First-principles data

Cu3AsS3 (space group C2/c) was studied in r²SCAN, where its mean Bader basin volume (Cu) equals 13.5 Å³, its mean Bader basin volume (As) equals 18.0 Å³ and its mean Bader basin volume (S) equals 21.7 Å³.

CoCdLiF$_6$ (space group C2/c, No. 15) was studied in r2SCAN+U, where its mean Bader basin volume (Li) equals 2.8 Å³, its mean Bader basin volume (Cd) equals 14.3 Å³, its mean Bader basin volume (Co) equals 7.1 Å³ and its mean Bader basin volume (F) equals 13.8 Å³.